Crystal, Symmetry, Method, Result
MgZr, P4/nmm, r2SCAN, volume of the conventional unit cell 91.96 Å³; number of formula units Z 2
trigonal Sn2O, "P-3m1, #164", RPBE, unit cell volume 62.48 Å³; number of formula units Z 1
rhombohedral AlZnRhNi, "R3m, #160", r2SCAN, "volume of the unit cell (hexagonal axes, Z = 6) 300.0 Å³"
orthorhombic Ru2NdB2, "Fddd, #70", PBE, volume of the conventional unit cell 597.6 Å³; number of atoms in the cell 40; volume per atom 14.94 Å³